Simulation summary

- orthorhombic La₅RuSi₂ (Pbam): r²SCAN shortest La–Ru distance 2.71 angstrom, shortest La–Si distance 3.17 angstrom
- orthorhombic Al₂ScZr (Cmmm): r²SCAN shortest Sc–Al distance 3.00 angstrom, shortest Zr–Al distance 3.00 angstrom
- trigonal Ca₂H₂(CN₂) (P-3m1): r²SCAN shortest C–N distance 1.23 angstrom, shortest Ca–H distance 2.32 angstrom
- Ba7AgBi2O2 (I4/mmm): r2SCAN+rVV10 shortest Ba–O distance 2.67 angstrom, shortest Ba–Bi distance 3.55 angstrom, shortest Ba–Ag distance 3.78 angstrom
- tetragonal lithium silicofluoride (P4₂/mnm): r²SCAN shortest Si–F distance 1.69 angstrom, shortest Li–F distance 1.99 angstrom
- tetragonal potassium tetrahydridoborate (P4₂/nmc): r²SCAN shortest B–H distance 1.22 angstrom, shortest K–H distance 2.76 angstrom
- Ti5Rh6Ga (Immm): r²SCAN shortest Rh–Ga distance 2.60 angstrom, shortest Ti–Rh distance 2.63 angstrom
- monoclinic Ba₂N₃Ta (C2/c): r²SCAN shortest Ta–N distance 1.91 angstrom, shortest Ba–N distance 2.77 angstrom
- Ni2GaGe3 (C2221): r²SCAN shortest Ni–Ge distance 2.46 angstrom, shortest Ni–Ga distance 2.47 angstrom
- monoclinic I₄NaTlZn (P2₁/m): r2SCAN+rVV10 shortest Zn–I distance 2.59 angstrom, shortest Na–I distance 3.15 angstrom, shortest Tl–I distance 3.42 angstrom
- tetragonal F₈LuNaZn₂ (I422): r²SCAN shortest Zn–F distance 1.96 angstrom, shortest Lu–F distance 2.23 angstrom, shortest Na–F distance 2.36 angstrom
- Ca3Ag5Al6 (Pmmn): r²SCAN shortest Ag–Al distance 2.66 angstrom, shortest Ca–Ag distance 3.07 angstrom
- rhombohedral AgNSr₂ (R-3m): r2SCAN+rVV10 shortest Sr–N distance 2.60 angstrom, shortest Sr–Ag distance 3.33 angstrom
- BrCsI₂Sn perovskite (P4/mmm): r2SCAN+rVV10 shortest Sn–Br distance 2.88 angstrom, shortest Sn–I distance 3.09 angstrom, shortest Cs–I distance 4.22 angstrom
- ZrTi2Co9 (R-3m): r²SCAN Co–Co nearest-neighbor distance 2.33 angstrom, shortest Ti–Co distance 2.71 angstrom, shortest Zr–Co distance 2.75 angstrom
- triclinic MgO₄V₂ (P1): r2SCAN+U shortest V–O distance 1.90 angstrom, shortest Mg–O distance 1.94 angstrom
- tetragonal CaMg₂Y (P4/mmm): r²SCAN shortest Y–Mg distance 3.30 angstrom, shortest Ca–Mg distance 3.44 angstrom
- tetragonal MgNbPd₆ (P4/mmm): r²SCAN shortest Nb–Pd distance 2.74 angstrom, Pd–Pd nearest-neighbor distance 2.74 angstrom, shortest Mg–Pd distance 2.79 angstrom
- tetragonal GeMoO₆Sn (P4₂nm): r²SCAN shortest Ge–O distance 1.90 angstrom, shortest Mo–O distance 2.00 angstrom, shortest Sn–O distance 2.04 angstrom
- orthorhombic B₄RuU (Cmmm): r²SCAN B–B nearest-neighbor distance 1.73 angstrom, shortest Ru–B distance 2.25 angstrom, shortest U–B distance 2.64 angstrom
- orthorhombic CeO₈UY₂ (Pmmm): r²SCAN shortest U–O distance 2.16 angstrom, shortest Y–O distance 2.31 angstrom, shortest Ce–O distance 2.32 angstrom
- orthorhombic Ag₂F₄Sr (Cmmm): r²SCAN shortest Ag–F distance 2.36 angstrom, shortest Sr–F distance 2.44 angstrom
- Ru6SiP3 (P21/m): r²SCAN shortest Ru–P distance 2.26 angstrom, shortest Ru–Si distance 2.44 angstrom
- monoclinic AgAu₂FrS₂ (C2/m): r2SCAN+rVV10 shortest Au–S distance 2.33 angstrom, shortest Ag–S distance 2.40 angstrom, shortest Fr–S distance 3.62 angstrom
- Cs2CeHg2S5 (P2/c): r2SCAN+rVV10 shortest Hg–S distance 2.39 angstrom, shortest Ce–S distance 2.75 angstrom, shortest Cs–S distance 3.43 angstrom
- tetragonal FeMoNbO₆ (P4₂nm): r2SCAN+U shortest Mo–O distance 1.89 angstrom, shortest Nb–O distance 1.94 angstrom, shortest Fe–O distance 2.03 angstrom
- cubic cadmium niobate (Fd-3m): r²SCAN shortest Nb–O distance 1.97 angstrom, shortest Cd–O distance 2.25 angstrom
- monoclinic Al₄CuGa (C2/m): r²SCAN shortest Ga–Al distance 2.68 angstrom, shortest Cu–Al distance 2.71 angstrom
- rhombohedral B₄O₁₂Sc₃Tl (R32): r²SCAN shortest B–O distance 1.36 angstrom, shortest Sc–O distance 2.09 angstrom, shortest Tl–O distance 2.38 angstrom
- triclinic C₁₂H₁₆GaNO₅W (P-1): r2SCAN+rVV10 shortest H–C distance 1.09 angstrom, shortest C–O distance 1.15 angstrom, shortest N–C distance 1.49 angstrom, shortest H–Ga distance 1.55 angstrom, shortest H–W distance 1.84 angstrom
- monoclinic CrO₁₂P₃V₂ (C2/c): r2SCAN+U shortest P–O distance 1.49 angstrom, shortest V–O distance 1.92 angstrom, shortest Cr–O distance 2.03 angstrom
- tetragonal BiIn₂Sn (P4/mmm): r2SCAN+rVV10 shortest In–Bi distance 3.32 angstrom, shortest In–Sn distance 3.32 angstrom